First-principles data

Q: What does r2SCAN give for zinc orthotellurate in #146?
A: The stiffness matrix element C15 is -6.1 GPa.

Q: What does r2SCAN give for BaCa₂Mg₂Sn₂ in #166?
A: The stiffness matrix element C11 is 71.1 GPa, the stiffness matrix element C12 is 14.9 GPa, the stiffness matrix element C13 is 17.6 GPa, the stiffness matrix element C33 is 55.5 GPa, the stiffness matrix element C44 is 24.5 GPa and the stiffness matrix element C14 is 6.0 GPa.

Q: What does r2SCAN give for SmAuAl in #62?
A: The stiffness matrix element C44 is 64.6 GPa, the stiffness matrix element C55 is 37.8 GPa and the stiffness matrix element C66 is 42.4 GPa.

Q: What does r2SCAN give for Zr₃TaCo₈ in #160?
A: The stiffness matrix element C11 is 288 GPa, the stiffness matrix element C12 is 133 GPa, the stiffness matrix element C13 is 119 GPa, the stiffness matrix element C33 is 310 GPa, the stiffness matrix element C44 is 73.4 GPa and the stiffness matrix element C14 is -14.2 GPa.

Task: estimate the r2SCAN result for Cu₂CdGeSeS₃ in #8.
Answer: stiffness matrix element C44 38.9 GPa, stiffness matrix element C55 38.4 GPa, stiffness matrix element C66 17.4 GPa, stiffness matrix element C15 -0.9 GPa, stiffness matrix element C25 0.5 GPa and stiffness matrix element C35 -0.3 GPa

Q: What does r2SCAN give for LaCu₆Zn₆ in #71?
A: The stiffness matrix element C11 is 200 GPa, the stiffness matrix element C12 is 67.4 GPa, the stiffness matrix element C13 is 72.0 GPa, the stiffness matrix element C22 is 190 GPa, the stiffness matrix element C23 is 63.9 GPa and the stiffness matrix element C33 is 180 GPa.

Q: What does r2SCAN give for Pd₃Cu₇ in #12?
A: The stiffness matrix element C46 is 11.7 GPa.

Q: What does r2SCAN+rVV10 give for Sr₂RhIrSi₂ in #115?
A: The stiffness matrix element C11 is 159 GPa, the stiffness matrix element C12 is 52.4 GPa, the stiffness matrix element C13 is 19.0 GPa, the stiffness matrix element C33 is 28.5 GPa, the stiffness matrix element C44 is 24.4 GPa and the stiffness matrix element C66 is 82.7 GPa.

Task: estimate the r2SCAN result for CaAg₃Al₂ in #191.
Answer: stiffness matrix element C11 125 GPa, stiffness matrix element C12 53.7 GPa, stiffness matrix element C13 55.1 GPa, stiffness matrix element C33 153 GPa and stiffness matrix element C44 44.8 GPa

Q: What does r2SCAN give for PrNiGe₂ in #63?
A: The stiffness matrix element C44 is 68.4 GPa, the stiffness matrix element C55 is 54.6 GPa and the stiffness matrix element C66 is 65.6 GPa.

Task: estimate the r2SCAN result for Na₂NpHfN₄ in #10.
Answer: stiffness matrix element C46 -16.1 GPa

Task: estimate the r2SCAN result for MnGaB in #65.
Answer: stiffness matrix element C44 79.4 GPa, stiffness matrix element C55 139 GPa and stiffness matrix element C66 78.9 GPa

Q: What does r2SCAN+U give for Cu₃Mn(SeO₃)₄ in #2?
A: The stiffness matrix element C44 is 48.5 GPa, the stiffness matrix element C55 is 52.0 GPa, the stiffness matrix element C66 is 27.2 GPa, the stiffness matrix element C14 is 0.0 GPa, the stiffness matrix element C15 is 4.2 GPa and the stiffness matrix element C16 is 3.3 GPa.

Q: What does r2SCAN give for Ca₃NiAg in #11?
A: The stiffness matrix element C44 is 21.8 GPa, the stiffness matrix element C55 is 14.6 GPa, the stiffness matrix element C66 is 21.1 GPa, the stiffness matrix element C15 is -1.7 GPa, the stiffness matrix element C25 is 5.9 GPa and the stiffness matrix element C35 is -7.4 GPa.

Task: estimate the r2SCAN+U+rVV10 result for Cs₄Mn₃Cl₁₀ in #139.
Answer: stiffness matrix element C11 55.4 GPa, stiffness matrix element C12 18.0 GPa, stiffness matrix element C13 17.7 GPa, stiffness matrix element C33 53.6 GPa, stiffness matrix element C44 5.8 GPa and stiffness matrix element C66 19.2 GPa

Task: estimate the r2SCAN result for RbInW₂O₈ in #164.
Answer: stiffness matrix element C11 86.2 GPa, stiffness matrix element C12 39.9 GPa, stiffness matrix element C13 13.7 GPa, stiffness matrix element C33 30.8 GPa, stiffness matrix element C44 14.8 GPa and stiffness matrix element C14 3.3 GPa

Task: estimate the r2SCAN+rVV10 result for Sb4Se3S3 in Pmc21.
Answer: stiffness matrix element C11 91.6 GPa, stiffness matrix element C12 28.2 GPa, stiffness matrix element C13 18.3 GPa, stiffness matrix element C22 47.9 GPa, stiffness matrix element C23 15.0 GPa and stiffness matrix element C33 35.7 GPa

Q: What does r2SCAN+rVV10 give for BaAg2GeSe2S2 in C2?
A: The stiffness matrix element C11 is 67.3 GPa, the stiffness matrix element C12 is 35.9 GPa, the stiffness matrix element C13 is 38.8 GPa, the stiffness matrix element C22 is 55.9 GPa, the stiffness matrix element C23 is 38.2 GPa and the stiffness matrix element C33 is 80.2 GPa.

Task: estimate the r2SCAN result for Ca₈CuZn₂ in #12.
Answer: stiffness matrix element C11 34.0 GPa, stiffness matrix element C12 17.0 GPa, stiffness matrix element C13 17.4 GPa, stiffness matrix element C22 38.9 GPa, stiffness matrix element C23 19.0 GPa and stiffness matrix element C33 39.0 GPa

Task: estimate the r2SCAN result for HfNi₁₂Zn₂Ga in #123.
Answer: stiffness matrix element C11 269 GPa, stiffness matrix element C12 154 GPa, stiffness matrix element C13 167 GPa, stiffness matrix element C33 256 GPa, stiffness matrix element C44 130 GPa and stiffness matrix element C66 119 GPa

Task: estimate the r2SCAN+rVV10 result for NiV₂S₆ in #12.
Answer: stiffness matrix element C44 29.0 GPa, stiffness matrix element C55 17.1 GPa, stiffness matrix element C66 12.2 GPa, stiffness matrix element C15 4.1 GPa, stiffness matrix element C25 2.8 GPa and stiffness matrix element C35 18.9 GPa

Task: estimate the r2SCAN+rVV10 result for C5H8AgBrN2 in C2/c.
Answer: stiffness matrix element C11 19.1 GPa, stiffness matrix element C12 12.1 GPa, stiffness matrix element C13 8.5 GPa, stiffness matrix element C22 15.9 GPa, stiffness matrix element C23 11.2 GPa and stiffness matrix element C33 19.1 GPa

Task: estimate the r2SCAN+U result for SrBi₃Fe₃TiO₁₂ in #146.
Answer: stiffness matrix element C11 246 GPa, stiffness matrix element C12 117 GPa, stiffness matrix element C13 50.8 GPa, stiffness matrix element C33 167 GPa, stiffness matrix element C44 42.3 GPa and stiffness matrix element C14 -21.9 GPa

Q: What does r2SCAN+rVV10 give for C₁₈H₁₂CrF₆ in #2?
A: The stiffness matrix element C11 is 21.4 GPa, the stiffness matrix element C12 is 10.5 GPa, the stiffness matrix element C13 is 8.9 GPa, the stiffness matrix element C22 is 15.9 GPa, the stiffness matrix element C23 is 9.0 GPa and the stiffness matrix element C33 is 19.0 GPa.